{"compound": "Si₂ON₂", "space_group": "Cmc2₁", "system": "silicon on the nitrogen site", "method": "r2SCAN with HSE06 band edges", "remark": "further charges may be stable", "emission FWHM at 300 K for electron capture in charge state 0 [eV]": 0.68}